Calculated properties

[r2SCAN meta-GGA] orthorhombic GaKAs₄ (space group Pnma, No. 62): volume of the conventional unit cell (24 atoms) = 619.2 Å³, volume per atom = 25.80 Å³
[GGA-PBEsol] L11 PtCu (space group R3̄m, No. 166): conventional cell volume (hexagonal axes) = 80.82 Å³, number of formula units Z = 3, volume per atom = 13.47 Å³
[GGA-PBEsol] fluorite-type praseodymium dihydride: unit cell volume = 166.4 Å³, number of atoms in the cell = 12
[SevenNet-l3i5+D3(BJ) (machine-learned potential)] AgCd2InS4 (space group I-42m): cell volume = 395.6 Å³, number of formula units Z = 2
[MACE-MPA-0 (machine-learned potential)] L10 silver antimony ditelluride: unit cell volume (4 atoms) = 115.8 Å³
[DFT-LDA] cubic zinc dioxide (ZnO₂) (space group Fm3̄m, No. 225): unit cell volume (12 atoms) = 112.5 Å³
[PET-MAD-S 1.6 (machine-learned potential)] cubic GaLiCs₂F₆ (space group Fm3̄m, No. 225): volume of the unit cell (40 atoms) = 620.2 Å³, volume per atom = 15.50 Å³
[HSE12] tetragonal AuPd₂ (space group I4/mmm, No. 139): unit cell volume (Z = 2) = 94.83 Å³, volume per atom = 15.80 Å³
[r2SCAN meta-GGA] monoclinic Pt₂PdSr₄ (space group Cm, No. 8): cell volume V = 849.8 Å³, number of atoms in the cell = 28, volume per atom = 30.35 Å³
[r2SCAN meta-GGA] tetragonal YMg₅ (space group P4/mmm, No. 123): conventional cell volume = 144.8 Å³, number of atoms in the cell = 6
[HSE06+D3] rhombohedral GeAs₂Se₄ (space group R3̄m, No. 166): volume of the unit cell (hexagonal axes) = 452.6 Å³, number of atoms in the cell = 21
[PET-OMAD-S (machine-learned potential)] cubic Cd₃ZnO₄ (space group Pm3̄m, No. 221): volume of the unit cell (8 atoms) = 98.25 Å³
[DFT-LDA] AlB5P5As (space group Pm): cell volume = 155.1 Å³, number of formula units Z = 1
[GGA-PBEsol] tetragonal ZnPb₂MgS₄ (space group I4̄, No. 82) (remark: doubtful: the cell's symmetry or starting geometry may have kept it from a lower structure): cell volume V = 424.6 Å³, number of atoms in the cell = 16
[r²SCAN+U] La2NiCoO6 (space group R-3): cell volume V (hexagonal axes) = 343.5 Å³, number of atoms in the cell = 30, volume per atom = 11.45 Å³
[r2SCAN meta-GGA] orthorhombic Pd₈VNb (space group Cmmm, No. 65): volume of the conventional unit cell (Z = 2) = 299.4 Å³
[r2SCAN meta-GGA] hexagonal caesium cadmium bromide (CsCdBr₃) (space group P6₃/mmc, No. 194): volume of the conventional unit cell (Z = 2) = 352.9 Å³
[r2SCAN meta-GGA] Nb2N3 (space group Pnma): cell volume (Z = 4) = 199.9 Å³
[GGA-PBEsol] tetragonal Cu₂ErSi₂ (space group I4/mmm, No. 139): conventional cell volume = 151.7 Å³, number of formula units Z = 2
[MACE-MPA-0 (machine-learned potential)] trigonal PbSrO₂ (space group P3̄m1, No. 164): conventional cell volume (8 atoms) = 142.9 Å³, volume per atom = 17.86 Å³
[r2SCAN meta-GGA] hexagonal Ni₃RuSi₂ (space group P6̄m2, No. 187): volume of the conventional unit cell = 68.95 Å³, number of formula units Z = 1
[DFT-LDA] trigonal magnesium silicon arsenide (MgSiAs₂) (space group P3m1, No. 156): cell volume = 93.89 Å³, number of formula units Z = 1, volume per atom = 23.47 Å³
[r2SCAN meta-GGA] monoclinic Al₂In₆Sb₃P₃As₂ (space group Cm, No. 8): unit cell volume = 906.1 Å³, number of formula units Z = 2
[rev-vdW-DF2] rhombohedral caesium germanium chloride: unit cell volume (hexagonal axes) = 465.8 Å³, number of formula units Z = 3
[r²SCAN+rVV10] tetragonal Ca₂Sb (space group I4/mmm, No. 139): unit cell volume = 374.2 Å³, number of atoms in the cell = 12, volume per atom = 31.18 Å³
[HSE06 hybrid DFT] trigonal IrNaTe₂ (space group P3̄m1, No. 164): cell volume V (4 atoms) = 100.4 Å³
[r²SCAN0] ZnS2 (space group Pa-3): cell volume V = 209.6 Å³, number of formula units Z = 4, volume per atom = 17.47 Å³
[HSE12s+SOC] Sc4Mo4Sn3Ge (space group I4mm): unit cell volume = 464.9 Å³, number of formula units Z = 2
[rVV10] tetragonal SnGeO₂ (space group P4/nmm, No. 129): cell volume = 135.3 Å³, number of atoms in the cell = 8, volume per atom = 16.92 Å³
[r2SCAN meta-GGA] orthorhombic Ag₂ZnSiS₄ (space group Fmm2, No. 42): unit cell volume = 663.2 Å³, number of atoms in the cell = 32
[r2SCAN meta-GGA] trigonal Ga₂In₅SbN₈ (space group P3m1, No. 156): unit cell volume (16 atoms) = 239.0 Å³, volume per atom = 14.94 Å³
[r²SCAN+SOC] LiMgWPd9 (space group I4/mmm): conventional cell volume (Z = 4) = 713.1 Å³, volume per atom = 14.86 Å³